Within r2SCAN with HSE06 band edges, the Si (001)/V3Si interface, with Ga segregation (remark: this method failed its lab check) is found to have an electron barrier of 0.48 eV and a hole barrier of 0.64 eV.
Pd (001) bonded to BeAl2O4 (100) (olivine structure) was studied in r2SCAN+rVV10 with HSE06 band edges, where its electron barrier equals 5.70 eV.
Within r2SCAN+rVV10 with HSE06 band edges, the Fe (110)/SiO2 (110) (I-42d) interface (remark: this method failed a lab check: a barrier's change between two metals on one substrate) is found to have an electron barrier of 3.20 eV and a hole barrier of 4.63 eV.
the Ge (110)/RuAl interface was studied in r2SCAN with HSE06 band edges (remark: this method failed its lab check), where its electron barrier equals 0.60 eV and its hole barrier equals 0.05 eV.
a BeO/GaN stack was studied in r2SCAN with hybrid band edges (remark: a learned potential made the glass; this method failed a lab check: barrier for electrons), where its electron barrier equals 3.134 eV.
I4/mmm In(001) on P-4m2 HgCdTe2(001) [zincblende (100)] was studied in r2SCAN+rVV10 with HSE06 band edges (remark: this method failed a lab check: a barrier's change between two metals on one substrate), where its electron barrier equals -0.0820 eV and its hole barrier equals 0.514 eV.
the Ta4AlC3 (0001)/Sr2PdO3 (001) interface was studied in r2SCAN+rVV10 with HSE06 band edges (remark: this method failed a lab check: a barrier's change between two metals on one substrate), where its electron barrier equals 0.65 eV and its hole barrier equals 1.38 eV.
the Sn (100)/Cu2O (110) interface was studied in r2SCAN+rVV10 with HSE06 band edges (remark: this method failed a lab check: a barrier's change between two metals on one substrate), where its electron barrier equals 0.950 eV and its hole barrier equals 1.00 eV.